compound, space group, functional, remark, result
stannite copper magnesium tin sulfide, -, HSEsol, -, cell volume V 324.3 Å³; number of atoms in the cell 16; volume per atom 20.27 Å³
orthorhombic ruthenium ditelluride, -, PET-OMAD-S (machine-learned potential), -, conventional cell volume 136.5 Å³; number of atoms in the cell 6; volume per atom 22.75 Å³
thortveitite-type manganese(II) pyrovanadate, -, MACE-MPA-0 (machine-learned potential), not the ground state, cell volume V 297.2 Å³; number of formula units Z 2
orthorhombic Y-Lu-Ni-In compound YLuNi2In4, "Amm2, orthorhombic", MACE-MPA-0 (machine-learned potential), -, cell volume (Z = 2) 328.4 Å³; volume per atom 20.53 Å³
tetragonal lanthanum platinum germanide (LaPt5Ge2), "I4/mmm, tetragonal", r2SCAN, -, conventional cell volume 276.2 Å³; number of atoms in the cell 16
Hf2SnSiO8, Imm2, PBE, -, conventional cell volume 548.7 Å³; number of atoms in the cell 48; volume per atom 11.43 Å³
monoclinic Ni-Zn-Pt compound Ni3Zn2Pt, "C2/m, monoclinic", PET-OMat-S (machine-learned potential), -, cell volume V (12 atoms) 150.3 Å³
Re2SSe2Te, P-3m1, PBE+D3(BJ), -, volume of the unit cell 237.8 Å³; number of formula units Z 2
orthorhombic scandium palladium silicide (ScPd2Si), "Cmcm, orthorhombic", r2SCAN, -, unit-cell volume (16 atoms) 254.2 Å³
TiZrO4, P-4m2, MACE-MPA-0 (machine-learned potential), -, unit-cell volume 66.38 Å³; number of formula units Z 1
monoclinic PtS2F2, "C2/m, monoclinic", r²SCAN+rVV10, -, unit cell volume (10 atoms) 187.5 Å³
tetragonal Mg-Mn-Pd compound Mg2MnPd6, "P42/mnm, tetragonal", r2SCAN, -, cell volume (Z = 2) 272.7 Å³; volume per atom 15.15 Å³
cubic nickel gallium phosphide (NiGaP), "F-43m, cubic", AM05, -, cell volume V 165.0 Å³; number of atoms in the cell 12; volume per atom 13.75 Å³
tetragonal Fe-Ir compound FeIr8, "I4/mmm, tetragonal", PET-OMat-S (machine-learned potential), -, volume of the conventional unit cell 254.3 Å³; number of atoms in the cell 18
trigonal Ga6PAs4Sb, "P3m1, trigonal", r2SCAN, -, cell volume 279.5 Å³; number of formula units Z 1
Pt2SSe3, P1, PBE+D3(BJ), -, unit-cell volume 114.9 Å³; number of formula units Z 1; volume per atom 19.15 Å³